At the r2SCAN level, Ca2Ir4MnSi3 in P-4m2 shows a bulk modulus B0 of 159 GPa.

According to r2SCAN, B6Fe3Th2 in Cmmm has a bulk modulus B0 of 175 GPa.